Calculated properties

With r2SCAN, we obtain for Li3NdHo2Se6 (C2/m) a formation enthalpy of -1.95 eV per atom.

Calculations on LaCo2Si4 (Pnma) with r2SCAN yield a per-atom electron population of the occupied Si(3p) states of 2.7 and a band center ε_3p − E_F of occupied Si states of -4.63 eV.

Calculations on SbS8Cl3 (No. 2) with r2SCAN+rVV10 yield a closest S–S contact distance of 2.05 Å and a nearest-neighbour Sb–Cl distance of 2.39 Å.

Calculations on the (11-20) face of Co3PdNi (No. 160) (5.1 Å thick film) with PET-OMat-S (machine-learned potential) yield a surface formation energy of 2.01 J m-2.